First-principles data

Ba2OSe (space group Pmn21), interstitial Se / r2SCAN+rVV10 with HSE06 band edges (remark: further charges may be stable) / transition level above valence band (0/-2) 1.79 eV / transition level below conduction band (0/-2) 1.10 eV
HfNbCr4 (space group F-43m), +1.5% biaxial strain in the (110) plane / DFT (PBEsol) / lowest optical phonon at the zone centre (negative if imaginary) 167.3 cm⁻¹
MoTeS (space group P63mc) / r2SCAN+rVV10 shifted to the HSE06 gap / refractive index at 589 nm (across c) 5.49 / refractive index at 589 nm (along c) 3.89
Na3O3Sb (space group #217), native Sb interstitial / hybrid DFT (HSE06) (remark: further charges may be stable) / transition level above valence band (+1/0) 2.10 eV / transition level below conduction band (+1/0) 1.99 eV / transition level above valence band (0/-1) 2.48 eV / transition level below conduction band (0/-1) 1.61 eV
ordered MgSn0.5Ge0.5P2(101) surface (space group #82), terminated by a half layer of P over Mg, from the bulk band edges / DFT (r2SCAN) / surface ionization energy 5.60 eV
Ir2TcW (space group #63) / DFT (r2SCAN) / states at the Fermi level per eV per atom of its element (W 5d) 0.30 / states at the Fermi level per eV per atom of its element (Tc 4d) 0.74 / states at the Fermi level per eV per atom of its element (Ir 5d) 0.35
CoGaMg (space group #129) / hybrid DFT (HSE06) / volume 15.9 Å³ per atom
S (space group #136) / r2SCAN+D3(BJ)+SOC / calculated band gap 0.00 eV [experiment: S (Fddd): band gap = 2.65 eV (298 K)]
AuIr2Mg6 (space group #164) / DFT (r2SCAN) / permittivity at 633 nm (ε1) -4.2 / permittivity at 633 nm (ε2) 15
Se6TeTi2 (space group #12) / r2SCAN+rVV10 / energy above hull 30 meV/atom / cohesive energy 4.02 eV/atom / density 5.21 g/cm³ / formation energy with spin-orbit coupling -0.839 eV/atom
Cd3S2Te (space group #43), I substituting for S (site 3 of 3), 1 in every 8 substituted / DFT (r2SCAN) / lattice constant a 8.743 Å / lattice constant b 26.37 Å / lattice constant c 12.40 Å / mean distance from the doped site to its 4 nearest neighbours 3.058 Å / change in volume per atom 5.150 %
K2IrBr4Cl2 (space group C2/m) / r2SCAN+rVV10 / volume 27.8 Å³ per atom
ClK5O (space group #15) / hybrid DFT (HSE06) / calculated band gap 0.00 eV
Si2Sb2TeS5 (space group P1) / rev-vdW-DF2 / mean distance from S to its nearest neighbour 2.159 Å
EuGaPb (space group #194) / DFT (r2SCAN) / calculated band gap 0.00 eV
Be3Te5Zn2 (space group #5) / DD-r2SCANH with spin-orbit coupling / excess of the least direct gap over the band gap by DD-r2SCANH 0.72 eV
ordered In0.5Al0.5P0.75Sb0.25 (space group #25) / vdW-DF-C09 (remark: doubtful: it includes the strain energy of another functional's geometry) / energy of formation -0.26 eV per atom
Bi2CaSrZn (space group #36) / r2SCAN + SOC (remark: The undoped crystal's own electrons and holes change the coefficient by 10 μV/K or more up to 10¹⁹ per cm³ at 300 K, up to 10²⁰ at 600 K and up to 10²⁰ at 900 K, and the second set's often at heavier doping and lower temperature too. Those values, of which some even have their sign reversed, hang on the overlap, and on giving electrons and holes the same relaxation time. r2SCAN can close a real gap. HSE06 gives these bands no gap) / undoped Seebeck coefficient with scattering by density of states (300 K) -4 μV/K / undoped Seebeck coefficient with scattering by density of states (600 K) -5 μV/K / undoped Seebeck coefficient with scattering by density of states (900 K) -2 μV/K
Er2Cu(SO4)2(TeO3)2 (space group P-1) / DFT (r2SCAN) / bulk over shear modulus 1.62 / longitudinal sound speed 4.45 km/s / transverse sound speed 2.59 km/s / mean sound speed 2.87 km/s / Debye temperature 363 K / minimum lattice thermal conductivity 0.96 W/(m K)
NiPdF6 (space group R-3), (0001) surface, ending in half a plane of Ni over 3 F, from the bulk band edges / hybrid DFT (HSE06) / surface ionization energy 11.37 eV
AsNNi2Sr (space group #63) / DFT (r2SCAN) / energy of formation -0.52 eV per atom
Mn2TaV (space group #123) / DFT (r2SCAN) / bulk modulus 253 GPa
ML SnO in contact with VN (100) / r2SCAN+rVV10 / unrelaxed work of separation 0.533 J/m² / spacing 2.94 Å / work function of the contact 3.78 eV / change of vacuum level on adding the sheet -0.166 eV
TiNi2Ga2 (space group P-3m1) / DFT (r2SCAN) / volume 13.9 Å³ per atom